First-principles data

## tetragonal LiUN2 [I41/amd, #141], at 300 K
r2SCAN results
heat-carrier mean free path (median): 100 nm
median group velocity of heat-carrying phonons: 2.7 km s⁻¹
median relaxation time τ of the heat carriers: 28 ps

## triclinic PdSi4P4 [P1, #1], at 600 K
r2SCAN results
heat-carrier mean free path (median): 62 nm
median group velocity of heat-carrying phonons: 3.8 km s⁻¹
median relaxation time τ of the heat carriers: 14 ps